First-principles data

Calculations on hexagonal-diamond Ge with DFT-r2SCAN yield a unit cell volume of 91.48 Å³ and a number of atoms in the cell of 4. Calculations on Hg2SeTe (space group Pmm2) with DFT-PBEsol yield a cell volume V of 379.2 Å³ and a number of formula units Z of 3. Calculations on KScTi2O6 (space group Imm2) with r²SCAN-L yield a unit cell volume of 223.7 Å³, a number of formula units Z of 2 and a volume per atom of 11.18 Å³. Calculations on SnAs2 (space group Pbam) with r²SCAN+rVV10 yield a unit cell volume (Z = 8) of 650.4 Å³. Calculations on Pd2S3 (space group Pmmn) with r²SCAN+rVV10 yield a unit cell volume of 212.1 Å³ and a number of atoms in the cell of 10. Calculations on Ca2Cu4AuGe3 (space group P-4m2) with DFT-r2SCAN yield a unit cell volume (10 atoms) of 175.9 Å³. Calculations on C8H14CaCl2N6O4 (space group P-1) with r²SCAN+rVV10 yield a cell volume V of 746.9 Å³ and a number of atoms in the cell of 70. With DFT-PBEsol, we obtain for BaAl2HfO6 (space group I-42m) a cell volume V (20 atoms) of 214.6 Å³. With DFT-HSE06, we obtain for Cd3MgO (space group Pm-3m) a cell volume (Z = 1) of 101.4 Å³. With rVV10, we obtain for Zr8Rh (space group I4/mmm) a cell volume of 395.3 Å³ and a number of formula units Z of 2. With DFT-r2SCAN, we obtain for VWSn2 (space group P-3m1) a unit-cell volume (80 atoms) of 1921 Å³. With PBEsol+D3(BJ), we obtain for In4GeSb2Se (space group I-42m) a unit-cell volume (Z = 2) of 504.7 Å³.